Calculated properties

We ran r²SCAN+rVV10 with HSE06 band edges on Bi on Sb's site in BiSb3Se6 (space group P21/m) (site 2e at 0.35 0.25 0.93, in the growth that favours it most) and found that its formation energy (EF = Eg/2) is -0.06 eV.